First-principles data

1. TiTaO$_4$ (I4$_1$md): r²SCAN+DMFT at 600 K, paramagnetic largest unscreened (instantaneous) local moment along one axis within DMFT 1.31 μ_B, largest PM-state long-lived site magnetic moment along one axis calculated with DMFT 0.94 μ_B, paramagnetic bandgap E$_g$ calculated with DMFT 1.4 eV